First-principles data

r²SCAN+rVV10 with HSE06 band edges predicts that a hydrogen interstitial (H$_{i}$) in Cs$_2$GeCl$_6$ (Fm-3m, no. 225) (in the growth that favours it most) has a formation energy with Fermi level at valence band top (charge +1) of -1.16 eV, a formation energy with Fermi level at valence band top (charge 0) of 1.49 eV and a formation energy with Fermi level at valence band top (charge -1) of 4.60 eV.